Computed values

crystal; symmetry; theory; remark; result
B2CsF7; P-1, #2; r2SCAN0; -; "volume of the conventional unit cell 344.0 Å³; number of atoms in the cell 20"
cubic GeTe; Fm-3m; PBE; -; "volume of the conventional unit cell 217.6 Å³; number of atoms in the cell 8"
Pd5Te; C2/m, #12; r2SCAN+rVV10; -; volume of the conventional unit cell (24 atoms) 383.3 Å³
MnOCl3; P42/mnm; r2SCAN+U+rVV10; -; "volume of the conventional unit cell (20 atoms) 392.8 Å³; volume per atom 19.64 Å³"
InNS2Zn2; Cmc21, #36; r2SCAN+rVV10; -; volume of the conventional unit cell (24 atoms) 430.6 Å³
Al2CO; I-42d; rMS-RPBEl; -; "volume of the conventional unit cell 183.1 Å³; number of atoms in the cell 16; volume per atom 11.44 Å³"
Mg2Zr7Pt; P4/mmm; r2SCAN; -; "volume of the conventional unit cell (Z = 1) 222.2 Å³; volume per atom 22.22 Å³"
Li2PrZn4; I4/mmm, #139; r2SCAN; -; "volume of the conventional unit cell (14 atoms) 245.8 Å³; volume per atom 17.56 Å³"
I2Zr; P63/mmc, #194; r2SCAN; -; volume of the conventional unit cell (6 atoms) 194.8 Å³
Hg4S3Te3Zn2; P3m1, #156; PET-MAD-S 1.6 (machine-learned potential); -; "volume of the conventional unit cell 338.5 Å³; number of atoms in the cell 12"
β-GaHO2; -; r2SCAN+U; -; "volume of the conventional unit cell 63.04 Å³; number of formula units Z 2"
Co2Mg2Pb; P4/mbm, #127; SevenNet-l3i5 (machine-learned potential); doubtful: it relaxed to a cell whose proportions differ from the given one's by over 8%; volume of the conventional unit cell (Z = 2) 170.0 Å³
Hf2NbTl; P4/mmm, #123; r2SCAN; -; volume of the conventional unit cell (4 atoms) 84.44 Å³
LaAgSeCl2; Cmcm; r2SCAN+D4; -; "volume of the conventional unit cell (Z = 4) 523.0 Å³; volume per atom 26.15 Å³"
Mg6CrWN8; Cm; HSE06; -; "volume of the conventional unit cell (32 atoms) 381.8 Å³; volume per atom 11.93 Å³"
F6K3NaRb2; C2, #5; PBEsol; -; volume of the conventional unit cell (24 atoms) 473.9 Å³